DFT results

Within HSE06+D3(BJ), the neutral point defect S_Sn in SnZrNb2S8 (No. 156) (48-atom supercell, elemental reference states) (remark: doubtful: it includes the strain energy of another functional's geometry) is found to have an E_form of 3.40 eV.
the Al0.8Ta0.2O1.03N0.44/4H-SiC interface was studied in r2SCAN with hybrid band edges (remark: a learned potential made the glass), where its valence band offset (barrier for holes) equals 1.588 eV.
YPt3Cu2 (P6/mmm) was studied in r2SCAN meta-GGA, where its Y 4d partial density of states at the Fermi level per eV per Y atom equals 0.51, its Pt 5d partial density of states at the Fermi level per eV per Pt atom equals 0.39 and its Cu 3d partial density of states at the Fermi level per eV per Cu atom equals 0.13.
Within GW (G0W0 from r2SCAN), SiAsSe3 (No. 148) is found to have a calculated electronic band gap of 2.04 eV.